| compound | space group | case | theory | reflectivity at 589 nm [%] | refractive index at 589 nm | extinction coefficient κ (λ = 589 nm) | refractive index at 193 nm | extinction coefficient κ (λ = 193 nm) |
|---|---|---|---|---|---|---|---|---|
| Li2CdGeO4 | Pmn21 | Zn substituting for Cd, 1 in 4 | GGA-PBEsol | 11.11 | 2.000 | 0.000 | 1.924 | 0.550 |
| BaAu2Al2 | C2/m, No. 12 | P = 0.5 GPa | LDA | 69.32 | 1.376 | 3.506 | 0.934 | 1.647 |